Calculated properties

compound  space group  functional  result
N4Sc2Ti3  P-3m1  GGA-PBEsol  cell volume V 98.82 Å³; number of atoms in the cell 9
Mn2IrGe  F-43m  MACE-MPA-0 (machine-learned potential)  cell volume V 215.3 Å³; number of atoms in the cell 16
BiLaTe  Pnma  PET-OMAD-S (machine-learned potential)  cell volume V (12 atoms) 383.4 Å³; volume per atom 31.95 Å³
GaAl4As5  Cmc21  r2SCAN+rVV10  cell volume V 1814 Å³; number of formula units Z 8; volume per atom 22.68 Å³
Cl6Tl4V  P4/mnc  r2SCAN+U+rVV10  cell volume V 606.1 Å³; number of atoms in the cell 22
Mo2S7Ta2Te  P3m1  r2SCAN+D3(BJ)  cell volume V 234.3 Å³; number of formula units Z 1
GeRh  Pnma  HSE06  cell volume V 118.6 Å³; number of formula units Z 4
Mo2N7Sr5  P-1  r2SCAN+rVV10  cell volume V 491.7 Å³; number of formula units Z 2